Simulation summary

Sr2AgSn8 (P4/mmm, #123) | r2SCAN meta-GGA | density of states at the Fermi level with spin-orbit coupling: 0.47 per eV per atom
WCr3Ni12 (P4/mmm) | r2SCAN meta-GGA | volume: 11.2 A^3/atom
Pt5As2 (C2/c, #15) | r2SCAN meta-GGA | density of states at the Fermi level with spin-orbit coupling: 0.43 per eV per atom
Sr6SnO8 (Fm-3m, #225), Sr monovacancy (V_{Sr}) | r2SCAN with HSE06 band edges | (2+/+) CTL above the VBM: 0.53 eV | (2+/+) CTL below the CBM: 3.44 eV | (-/2-) CTL above the VBM: 1.66 eV | (-/2-) CTL below the CBM: 2.31 eV
BaTe3O8 (C2/c, #15), valence-band holes | r2SCAN with spin–orbit coupling | (PF/τ)_max (300 K): 9.4 ×10¹⁰ W/(m K² s) | (PF/τ)_max (600 K): 13 ×10¹⁰ W/(m K² s) | (PF/τ)_max (900 K): 14 ×10¹⁰ W/(m K² s)
BaCuScS3 (Cmcm), S vacancy, site 8f at 0 0.37 0.55 | r2SCAN with HSE06 band edges (remark: further charges may be stable) | number of unpaired electrons per defect of charge +2: 0.00 | number of unpaired electrons per defect of charge +1: 1 | number of unpaired electrons per defect of charge 0: 0.00
Ba3Rh2ZrO9 (P63/mmc, #194) | r2SCAN meta-GGA | bulk modulus B: 142 GPa
SrPdCu2Ga (Imm2, #44) | r2SCAN meta-GGA | width of the hyperbolic frequency range: 0.00 eV | average interband contribution to Im(ε) in the 800–2500 nm range: 37
P63mc BeO(10-10) on I4/m Ga2Te5(121) | r2SCAN+rVV10 with HSE06 band edges | valence band discontinuity ΔEv (positive if higher in BeO): -2.93 eV | conduction band discontinuity ΔEc (positive if higher in BeO): 5.17 eV
YbCl2 (Pbca) | PET-OMATPES (a learned potential that was trained on r2SCAN), at its own relaxed structure and not DFT's | formation energy: -2.58 eV atom⁻¹ [expt.: formation enthalpy -800 kJ/mol, or -2.76 eV/atom (298 K)]
InGa3N4 (Cm, #8) | r2SCAN meta-GGA | VB1–VB2 splitting: 0.03 eV
Ba2SrWO6 (P21/c, #14) | r2SCAN meta-GGA | principal EFG component Vzz at the Ba site: -6.53 ×10²¹ V/m² | asymmetry parameter η of the Ba EFG tensor: 0.31 | magnitude of the Ba quadrupole coupling constant: 37.2 MHz | frequency of the uppermost Ba NQR line: 18.9 MHz | principal EFG component Vzz at the Sr site: -1.90 ×10²¹ V/m² | asymmetry parameter η of the Sr EFG tensor: 0.71